Computed values

Calculations on Ba2Mg4Zn3Ga intermetallic [P-4m2, No. 115] with r2SCAN meta-GGA yield a states at the Fermi level per eV per atom of its element (Ba 5d) of 1.13, a states at the Fermi level per eV per atom of its element (Zn 3d) of 0.004, a states at the Fermi level per eV per atom of its element (Ga 4s) of 0.038 and a states at the Fermi level per eV per atom of its element (Ga 4p) of 0.74.

Calculations on In5Sn2Bi4 [P2/m] with r²SCAN+rVV10 yield a states at the Fermi level per eV per atom of its element (In 5s) of 0.090, a states at the Fermi level per eV per atom of its element (In 5p) of 0.24, a states at the Fermi level per eV per atom of its element (Sn 5s) of 0.075, a states at the Fermi level per eV per atom of its element (Sn 5p) of 0.33, a states at the Fermi level per eV per atom of its element (Bi 6s) of 0.028 and a states at the Fermi level per eV per atom of its element (Bi 6p) of 0.37.

Calculations on hafnium nickel boride (HfNiB3) [Cmcm, No. 63] with r2SCAN meta-GGA yield a states at the Fermi level per eV per atom of its element (Hf 5d) of 0.36, a states at the Fermi level per eV per atom of its element (Ni 3d) of 0.54 and a states at the Fermi level per eV per atom of its element (B 2p) of 0.13.

With r2SCAN meta-GGA, we obtain for Y2Rh5Zn2In [P4/mbm] a states at the Fermi level per eV per atom of its element (Y 4d) of 0.41, a states at the Fermi level per eV per atom of its element (Rh 4d) of 0.60, a states at the Fermi level per eV per atom of its element (Zn 3d) of 0.017, a states at the Fermi level per eV per atom of its element (In 5s) of 0.055 and a states at the Fermi level per eV per atom of its element (In 5p) of 0.47.

With r2SCAN meta-GGA, we obtain for CrPt6Al intermetallic [P4/mmm, No. 123] a states at the Fermi level per eV per atom of its element (Cr 3d) of 2.03, a states at the Fermi level per eV per atom of its element (Pt 5d) of 0.99 and a states at the Fermi level per eV per atom of its element (Al 3p) of 0.12.

Calculations on Sc2GaSn3 intermetallic [I4_1/amd, No. 141] with r2SCAN meta-GGA yield a states at the Fermi level per eV per atom of its element (Sc 3d) of 0.68, a states at the Fermi level per eV per atom of its element (Ga 4s) of 0.072, a states at the Fermi level per eV per atom of its element (Ga 4p) of 0.28, a states at the Fermi level per eV per atom of its element (Sn 5s) of 0.030 and a states at the Fermi level per eV per atom of its element (Sn 5p) of 0.24.

With r²SCAN+rVV10, we obtain for strontium bismuth arsenide (Sr2BiAs2) [P4/mbm, No. 127] a states at the Fermi level per eV per atom of its element (Sr 4d) of 0.23, a states at the Fermi level per eV per atom of its element (Bi 6s) of 0.11, a states at the Fermi level per eV per atom of its element (Bi 6p) of 0.21, a states at the Fermi level per eV per atom of its element (As 4s) of 0.006 and a states at the Fermi level per eV per atom of its element (As 4p) of 0.92.

Calculations on Ba6Zn5In intermetallic [Cmmm, No. 65] with r2SCAN meta-GGA yield a states at the Fermi level per eV per atom of its element (Ba 5d) of 0.78, a states at the Fermi level per eV per atom of its element (Zn 3d) of 0.004, a states at the Fermi level per eV per atom of its element (In 5s) of 0.048 and a states at the Fermi level per eV per atom of its element (In 5p) of 0.80.

Calculations on CaY2Ag3 intermetallic [P-3m1, No. 164] with r2SCAN meta-GGA yield a states at the Fermi level per eV per atom of its element (Ca 3d) of 0.43, a states at the Fermi level per eV per atom of its element (Y 4d) of 0.94 and a states at the Fermi level per eV per atom of its element (Ag 4d) of 0.051.

With r²SCAN+rVV10, we obtain for rubidium silver chromium selenide (Rb2AgCrSe4) [Fddd, No. 70] a states at the Fermi level per eV per atom of its element (Ag 4d) of 0.11, a states at the Fermi level per eV per atom of its element (Cr 3d) of 1.37 and a states at the Fermi level per eV per atom of its element (Se 4p) of 0.44.

With r2SCAN meta-GGA, we obtain for WRh5Pt2 intermetallic [I4/mmm, No. 139] a states at the Fermi level per eV per atom of its element (W 5d) of 0.21, a states at the Fermi level per eV per atom of its element (Rh 4d) of 0.66 and a states at the Fermi level per eV per atom of its element (Pt 5d) of 0.55.

Calculations on La3Mg3Pt2Au intermetallic [P-62m, No. 189] with r2SCAN meta-GGA yield a states at the Fermi level per eV per atom of its element (La 5d) of 1.15, a states at the Fermi level per eV per atom of its element (La 4f) of 0.14, a states at the Fermi level per eV per atom of its element (Pt 5d) of 0.15 and a states at the Fermi level per eV per atom of its element (Au 5d) of 0.058.

Calculations on silver titanium sulfide (AgTi4S8) [C2/m, No. 12] with r2SCAN meta-GGA yield a states at the Fermi level per eV per atom of its element (Ag 4d) of 0.082, a states at the Fermi level per eV per atom of its element (Ti 3d) of 1.08 and a states at the Fermi level per eV per atom of its element (S 3p) of 0.11.

With r2SCAN meta-GGA, we obtain for Zr3InN [C2/m] a states at the Fermi level per eV per atom of its element (Zr 4d) of 0.52, a states at the Fermi level per eV per atom of its element (In 5s) of 0.021, a states at the Fermi level per eV per atom of its element (In 5p) of 0.15 and a states at the Fermi level per eV per atom of its element (N 2p) of 0.055.

With r2SCAN meta-GGA, we obtain for Ba6AgIn2N [P21/c] a states at the Fermi level per eV per atom of its element (Ba 5d) of 0.34, a states at the Fermi level per eV per atom of its element (Ag 4d) of 0.011, a states at the Fermi level per eV per atom of its element (In 5s) of 0.014, a states at the Fermi level per eV per atom of its element (In 5p) of 0.85 and a states at the Fermi level per eV per atom of its element (N 2p) of 0.055.

Calculations on CrFe8 intermetallic [I4/mmm, No. 139] with r2SCAN meta-GGA yield a states at the Fermi level per eV per atom of its element (Cr 3d) of 0.35 and a states at the Fermi level per eV per atom of its element (Fe 3d) of 0.31.

With r2SCAN meta-GGA, we obtain for Fe2RhPt [P4/mmm] a states at the Fermi level per eV per atom of its element (Fe 3d) of 0.62, a states at the Fermi level per eV per atom of its element (Rh 4d) of 0.42 and a states at the Fermi level per eV per atom of its element (Pt 5d) of 0.22.

With r2SCAN meta-GGA, we obtain for NbRhGa intermetallic [P6_3/mmc, No. 194] a states at the Fermi level per eV per atom of its element (Nb 4d) of 0.80, a states at the Fermi level per eV per atom of its element (Rh 4d) of 0.35, a states at the Fermi level per eV per atom of its element (Ga 4s) of 0.006 and a states at the Fermi level per eV per atom of its element (Ga 4p) of 0.12.

Calculations on AgInBi2 [P4/mmm] with r²SCAN+rVV10 yield a states at the Fermi level per eV per atom of its element (Ag 4d) of 0.055, a states at the Fermi level per eV per atom of its element (In 5s) of 0.13, a states at the Fermi level per eV per atom of its element (In 5p) of 0.19, a states at the Fermi level per eV per atom of its element (Bi 6s) of 0.030 and a states at the Fermi level per eV per atom of its element (Bi 6p) of 0.50.

With r²SCAN+rVV10, we obtain for silver tin telluride (AgSn4Te5) [I4/mmm, No. 139] a states at the Fermi level per eV per atom of its element (Ag 4d) of 0.23, a states at the Fermi level per eV per atom of its element (Sn 5s) of 0.17, a states at the Fermi level per eV per atom of its element (Sn 5p) of 0.16, a states at the Fermi level per eV per atom of its element (Te 5s) of 0.017 and a states at the Fermi level per eV per atom of its element (Te 5p) of 0.49.

With r2SCAN meta-GGA, we obtain for platinum aluminum chromium oxide (Pt2AlCrO8) [Immm, No. 71] a states at the Fermi level per eV per atom of its element (Pt 5d) of 0.45, a states at the Fermi level per eV per atom of its element (Al 3p) of 0.016, a states at the Fermi level per eV per atom of its element (Cr 3d) of 0.53 and a states at the Fermi level per eV per atom of its element (O 2p) of 0.27.

Calculations on Sc6Zn2Ga intermetallic [Immm, No. 71] with r2SCAN meta-GGA yield a states at the Fermi level per eV per atom of its element (Sc 3d) of 1.02, a states at the Fermi level per eV per atom of its element (Zn 3d) of 0.019, a states at the Fermi level per eV per atom of its element (Ga 4s) of 0.024 and a states at the Fermi level per eV per atom of its element (Ga 4p) of 0.17.

Calculations on Pr3NiGa10 [Pmmm] with r2SCAN meta-GGA yield a states at the Fermi level per eV per atom of its element (Pr 5d) of 0.51, a states at the Fermi level per eV per atom of its element (Ni 3d) of 0.23, a states at the Fermi level per eV per atom of its element (Ga 4s) of 0.023 and a states at the Fermi level per eV per atom of its element (Ga 4p) of 0.14.

With r2SCAN meta-GGA, we obtain for Y6RhPd2 intermetallic [Immm, No. 71] a states at the Fermi level per eV per atom of its element (Y 4d) of 0.80, a states at the Fermi level per eV per atom of its element (Rh 4d) of 0.27 and a states at the Fermi level per eV per atom of its element (Pd 4d) of 0.16.